Computed values

With r2SCAN+U, we obtain for Ni2P5O15 (P2/c) (at 300 K) (remark: metallic, and in good metals electrons carry most of the heat; the lattice part leaves out scattering by electrons, so may be too high) an intragrain lattice thermal conductivity along a for a grain size of 100 nm of 1.8 W/(m·K), an intragrain lattice thermal conductivity along b for a grain size of 100 nm of 1.2 W/(m·K) and a lattice thermal conductivity along the c axis within a single 100 nm grain of 1.7 W/(m·K).